DFT results

At the r2SCAN meta-GGA level, MoPdPtRh (P4mm) shows a bare intraband plasma frequency ħω_p of 7.11 eV, a lowest of the three principal unscreened plasma energies of 4.75 eV, a negative of the ratio of the real to the imaginary part of the permittivity at 633 nm of 0.34, a solar-weighted absorptance of an optically thick sample of 27 %, a luminous transmittance of a 10 nm thick film of 11 % and a hyperbolic bandwidth of 0.00 eV. At the r2SCAN meta-GGA level, Mg3Pt12Bi (P4/mmm) shows a bare intraband plasma frequency ħω_p of 4.02 eV, a lowest of the three principal unscreened plasma energies of 3.00 eV, an energy of the lowest-lying plasmon of 19.51 eV, a negative of the ratio of the real to the imaginary part of the permittivity at 633 nm of 0.17, a solar-weighted absorptance of an optically thick sample of 36 % and a luminous transmittance of a 10 nm thick film of 16 %.